compound  space group  case  theory  surface formation energy [J/m2]
HoZn3  Pnma  (100) surface, ending in Zn over Zn  r2SCAN meta-GGA  1.5
MAX-phase Ti2GeC  -  (10-10) surface plane  r2SCAN meta-GGA  1.8
ordered AuBr0.5Cl1.5  P-1  (111) surface plane  r2SCAN+rVV10  0.2
CuPdTe2  P-3m1  (02-21) surface plane  DFT (PBEsol)  0.5
V3W6Mo2  C2/m  (60-1) surface plane  r2SCAN meta-GGA  3.5
TlLaSe2  R-3m  (0001) surface plane  r2SCAN meta-GGA  0.2
C22H24CuN4O4  P-1  (111) surface, ending in half a plane of H over half a plane of H and H  r2SCAN+rVV10  0.3
ordered Hg0.75Cd0.25Te  P-43m  (210) surface plane  r2SCAN+rVV10  0.3
AgMg8Cd7Te16  Pm  (100) surface plane  r2SCAN meta-GGA  0.2
CaFeO3  Pnma  (100) surface plane, 7.9 Å thin film  SevenNet-l3i5 (machine-learned potential)  0.8
Mg11Zn4InS16  I4/mmm  (100) surface plane  r2SCAN meta-GGA  0.4
Fe3Co5  Cmmm  (221) surface plane  r2SCAN meta-GGA  2.5